IrSi (space group P21/c), +2.4% biaxial strain in the (001) plane by r2SCAN meta-GGA -> longest Ir–X distance (X = first-shell neighbor) 2.793 Å, lattice strain perpendicular to the (001) planes -2.541 %